Formula  Symmetry  Case  Functional  r2SCAN electronic specific heat coefficient γ, including any spin-orbit correction [mJ/(mol K²)]  lab value
tetragonal Mo2B  I4/m, tetragonal  spin-orbit: if heavy  r2SCAN with the coupling to phonons  8.03  Mo2B (I4/mcm): Sommerfeld coefficient 8.52 mJ/(mol K²)